Computed values

The (011) surface of Fe5CoAl6 (P2/m) (ending in half a plane of Co over Al) was studied in r²SCAN, where its magnetization integrated within the sphere around each topmost Fe atom equals 2.75 μB.
Within r²SCAN+U, the MnPtF6 (10-11) surface (#148) (half a plane of Mn termination above F) is found to have a magnetization integrated within the sphere around each topmost Mn atom of 4.07 μB.